1. AlGaInMnO6 (P31m, no. 157): r2SCAN meta-GGA energy lowering from the trial's own spin structure to the most stable one found, whether collinear or non-collinear 20.0 meV per magnetic atom, noncollinear stabilization energy with the crystal structure held fixed 24.0 meV per magnetic atom, spin-spin angle θij of the nearest noncollinear pair 120 degrees, noncollinear stabilization energy relative to the most stable collinear configuration 20.0 meV per magnetic atom, energy gain of noncoplanar order over the lowest coplanar or collinear state 0.0 meV per magnetic atom, energy of the FM state above the lowest magnetic order (collinear or noncollinear) 183 meV per magnetic atom
2. FeMoO3 (P63/mmc, no. 194): r2SCAN+U energy lowering from the trial's own spin structure to the most stable one found, whether collinear or non-collinear 0.0 meV per magnetic atom, noncollinear stabilization energy with the crystal structure held fixed 2.2 meV per magnetic atom, noncollinear stabilization energy relative to the most stable collinear configuration 0.0 meV per magnetic atom, energy gain of noncoplanar order over the lowest coplanar or collinear state 0.0 meV per magnetic atom, energy of the FM state above the lowest magnetic order (collinear or noncollinear) 162 meV per magnetic atom, net magnetization after relaxing the spin orientations 0.00 T
3. MgTi4V7O16 (R-3m): r2SCAN+U energy lowering from the trial's own spin structure to the most stable one found, whether collinear or non-collinear 6.6 meV per magnetic atom, noncollinear stabilization energy with the crystal structure held fixed 16.1 meV per magnetic atom, spin-spin angle θij of the nearest noncollinear pair 121 degrees, noncollinear stabilization energy relative to the most stable collinear configuration 6.6 meV per magnetic atom, energy gain of noncoplanar order over the lowest coplanar or collinear state 0.9 meV per magnetic atom, energy of the FM state above the lowest magnetic order (collinear or noncollinear) 194 meV per magnetic atom